crystal  space group  system  method  remark  result
Ag2GeS3  Cmc2_1, #36  substitutional P on the S site (P_S), 4a (0, 0.36, 0.83), allowed μi giving the lowest defect ΔHf  r²SCAN with HSE06 band edges  further charges may be stable  defect formation energy of the +1 charge state for EF at the valence band edge 0.94 eV; defect formation energy of the -1 charge state for EF at the valence band edge 1.32 eV
Na2MgSi5O12  P2/c, #13  Si-on-Mg antisite (Si_Mg), in the growth environment that most promotes this defect  r²SCAN with HSE06 band edges  further charges may be stable  defect formation energy of the +2 charge state for EF at the valence band edge -4.97 eV; defect formation energy of the 0 charge state for EF at the valence band edge 4.17 eV
n = 2 Ruddlesden–Popper Sr3Ti2O7  -  substitutional Pm on the Sr site (Pm_Sr), 4e position (0, 0, 0.18), grown under conditions most conducive to this defect  r²SCAN with HSE06 band edges  Its formation energy is below zero at every Fermi level, so either the crystal takes up this defect in bulk, or a competing phase that would limit it isn't listed  defect formation energy of the +1 charge state for EF at the valence band edge -3.81 eV; defect formation energy of the 0 charge state for EF at the valence band edge -0.37 eV
In3GaN4  Cm, #8  N-on-Ga antisite (N_Ga), in equilibrium with the host's decomposition products  r²SCAN with HSE06 band edges  -  defect formation energy of the +2 charge state for EF at the valence band edge 4.18 eV; defect formation energy of the +1 charge state for EF at the valence band edge 5.16 eV; defect formation energy of the 0 charge state for EF at the valence band edge 6.16 eV